Calculated properties

compound  space group  theory  result
Y3ZnAl2  P4/mmm  DFT-r2SCAN  plasma frequency 3.30 eV; rms Fermi velocity 4.63 ×10⁵ m/s; resistivity times mean free path 23.3 ×10⁻¹⁶ Ω m²; lowest plasma frequency 2.83 eV; highest plasma frequency 3.51 eV; resistivity times mean free path along best axis 20.4 ×10⁻¹⁶ Ω m²
CuPtCa2N  P4/mmm  DFT-r2SCAN  plasma frequency 0.76 eV; rms Fermi velocity 2.18 ×10⁵ m/s; resistivity times mean free path 212 ×10⁻¹⁶ Ω m²; lowest plasma frequency 0.58 eV; highest plasma frequency 1.03 eV; resistivity times mean free path along best axis 124 ×10⁻¹⁶ Ω m²
ZnTi3  Pm-3n  DFT-r2SCAN  plasma frequency 2.44 eV; rms Fermi velocity 1.91 ×10⁵ m/s; resistivity times mean free path 17.6 ×10⁻¹⁶ Ω m²
Al4Pd2RhLa  R-3m  DFT-r2SCAN  plasma frequency 4.22 eV; rms Fermi velocity 5.49 ×10⁵ m/s; resistivity times mean free path 16.0 ×10⁻¹⁶ Ω m²; lowest plasma frequency 3.04 eV; highest plasma frequency 4.70 eV; resistivity times mean free path along best axis 13.5 ×10⁻¹⁶ Ω m²
Pt2Pd6Nb  C2/m  DFT-r2SCAN  plasma frequency 4.16 eV; rms Fermi velocity 3.88 ×10⁵ m/s; resistivity times mean free path 12.3 ×10⁻¹⁶ Ω m²; lowest plasma frequency 3.62 eV; highest plasma frequency 4.59 eV; resistivity times mean free path along best axis 10.6 ×10⁻¹⁶ Ω m²
ZnCuPdZr  F-43m  DFT-r2SCAN  plasma frequency 4.79 eV; rms Fermi velocity 4.46 ×10⁵ m/s; resistivity times mean free path 10.2 ×10⁻¹⁶ Ω m²
In4RhBa  Pmma  DFT-r2SCAN  plasma frequency 3.44 eV; rms Fermi velocity 6.43 ×10⁵ m/s; resistivity times mean free path 28.1 ×10⁻¹⁶ Ω m²; lowest plasma frequency 2.89 eV; highest plasma frequency 4.05 eV; resistivity times mean free path along best axis 20.9 ×10⁻¹⁶ Ω m²
Zn6Sm2Ge3  P-62m  DFT-r2SCAN  plasma frequency 1.91 eV; rms Fermi velocity 4.35 ×10⁵ m/s; resistivity times mean free path 63.0 ×10⁻¹⁶ Ω m²; lowest plasma frequency 1.75 eV; highest plasma frequency 2.20 eV; resistivity times mean free path along best axis 49.9 ×10⁻¹⁶ Ω m²
Zn4AuNi2  I4/mmm  DFT-r2SCAN  plasma frequency 5.61 eV; rms Fermi velocity 6.92 ×10⁵ m/s; resistivity times mean free path 11.5 ×10⁻¹⁶ Ω m²; lowest plasma frequency 4.18 eV; highest plasma frequency 6.20 eV; resistivity times mean free path along best axis 9.69 ×10⁻¹⁶ Ω m²
Ga2In2Mg3  P-1  DFT-r2SCAN  plasma frequency 6.74 eV; rms Fermi velocity 10.3 ×10⁵ m/s; resistivity times mean free path 11.9 ×10⁻¹⁶ Ω m²; lowest plasma frequency 5.91 eV; highest plasma frequency 7.50 eV; resistivity times mean free path along best axis 10.1 ×10⁻¹⁶ Ω m²
Au5RhCa6  Immm  DFT-r2SCAN  plasma frequency 5.45 eV; rms Fermi velocity 6.53 ×10⁵ m/s; resistivity times mean free path 11.9 ×10⁻¹⁶ Ω m²; lowest plasma frequency 5.34 eV; highest plasma frequency 5.64 eV; resistivity times mean free path along best axis 11.2 ×10⁻¹⁶ Ω m²
Sc14ZrAl  Amm2  DFT-r2SCAN  plasma frequency 1.05 eV; rms Fermi velocity 1.04 ×10⁵ m/s; resistivity times mean free path 51.2 ×10⁻¹⁶ Ω m²; lowest plasma frequency 0.96 eV; highest plasma frequency 1.18 eV; resistivity times mean free path along best axis 40.3 ×10⁻¹⁶ Ω m²
Rh2YSi2  I4/mmm  DFT-r2SCAN  plasma frequency 4.33 eV; rms Fermi velocity 5.09 ×10⁵ m/s; resistivity times mean free path 15.3 ×10⁻¹⁶ Ω m²; lowest plasma frequency 3.76 eV; highest plasma frequency 5.28 eV; resistivity times mean free path along best axis 10.9 ×10⁻¹⁶ Ω m²
SrPdCu2Si  Imm2  DFT-r2SCAN  plasma frequency 4.52 eV; rms Fermi velocity 5.33 ×10⁵ m/s; resistivity times mean free path 13.7 ×10⁻¹⁶ Ω m²; lowest plasma frequency 3.83 eV; highest plasma frequency 4.98 eV; resistivity times mean free path along best axis 11.4 ×10⁻¹⁶ Ω m²
TmPdIn  P-62m  DFT-r2SCAN  plasma frequency 3.95 eV; rms Fermi velocity 4.18 ×10⁵ m/s; resistivity times mean free path 15.8 ×10⁻¹⁶ Ω m²; lowest plasma frequency 3.06 eV; highest plasma frequency 5.31 eV; resistivity times mean free path along best axis 9.33 ×10⁻¹⁶ Ω m²
Ga2InBa8  Imm2  DFT-r2SCAN  plasma frequency 1.21 eV; rms Fermi velocity 1.97 ×10⁵ m/s; resistivity times mean free path 71.1 ×10⁻¹⁶ Ω m²; lowest plasma frequency 1.07 eV; highest plasma frequency 1.35 eV; resistivity times mean free path along best axis 60.9 ×10⁻¹⁶ Ω m²
La3Cu8Zn  P3m1  DFT-r2SCAN  plasma frequency 2.85 eV; rms Fermi velocity 2.99 ×10⁵ m/s; resistivity times mean free path 19.1 ×10⁻¹⁶ Ω m²; lowest plasma frequency 2.13 eV; highest plasma frequency 3.15 eV; resistivity times mean free path along best axis 15.9 ×10⁻¹⁶ Ω m²
Ag3Pd2Y2  C2/m  DFT-r2SCAN  plasma frequency 4.17 eV; rms Fermi velocity 5.61 ×10⁵ m/s; resistivity times mean free path 17.3 ×10⁻¹⁶ Ω m²; lowest plasma frequency 3.30 eV; highest plasma frequency 4.70 eV; resistivity times mean free path along best axis 14.2 ×10⁻¹⁶ Ω m²
ZnCuF6  R-3  DFT-r2SCAN  plasma frequency 1.93 eV; rms Fermi velocity 2.59 ×10⁵ m/s; resistivity times mean free path 36.9 ×10⁻¹⁶ Ω m²; lowest plasma frequency 1.82 eV; highest plasma frequency 2.12 eV; resistivity times mean free path along best axis 32.1 ×10⁻¹⁶ Ω m²
YSc4S6  Cmcm  DFT-r2SCAN  plasma frequency 3.22 eV; rms Fermi velocity 4.75 ×10⁵ m/s; resistivity times mean free path 23.8 ×10⁻¹⁶ Ω m²; lowest plasma frequency 1.02 eV; highest plasma frequency 3.97 eV; resistivity times mean free path along best axis 15.9 ×10⁻¹⁶ Ω m²
Pd2Sr2Si  C2/c  DFT-r2SCAN  plasma frequency 2.67 eV; rms Fermi velocity 3.41 ×10⁵ m/s; resistivity times mean free path 25.9 ×10⁻¹⁶ Ω m²; lowest plasma frequency 1.71 eV; highest plasma frequency 3.91 eV; resistivity times mean free path along best axis 13.4 ×10⁻¹⁶ Ω m²
Sn4AlAu3Ba2  P-4m2  DFT-r2SCAN  plasma frequency 4.11 eV; rms Fermi velocity 6.58 ×10⁵ m/s; resistivity times mean free path 21.0 ×10⁻¹⁶ Ω m²; lowest plasma frequency 2.58 eV; highest plasma frequency 4.69 eV; resistivity times mean free path along best axis 16.5 ×10⁻¹⁶ Ω m²
Ga2PdLa5  Pbam  DFT-r2SCAN  plasma frequency 1.88 eV; rms Fermi velocity 1.96 ×10⁵ m/s; resistivity times mean free path 29.6 ×10⁻¹⁶ Ω m²; lowest plasma frequency 1.53 eV; highest plasma frequency 2.16 eV; resistivity times mean free path along best axis 22.2 ×10⁻¹⁶ Ω m²
Zn5Pt6Ti  C2/m  DFT-r2SCAN  plasma frequency 4.23 eV; rms Fermi velocity 6.32 ×10⁵ m/s; resistivity times mean free path 18.8 ×10⁻¹⁶ Ω m²; lowest plasma frequency 3.41 eV; highest plasma frequency 5.45 eV; resistivity times mean free path along best axis 12.8 ×10⁻¹⁶ Ω m²